Calculated properties

When a (11$\bar{2}$1) slab of YMgAg (P$\bar{6}$2m) (MgAg termination above Y) is calculated with r²SCAN, the work function is 3.7 eV.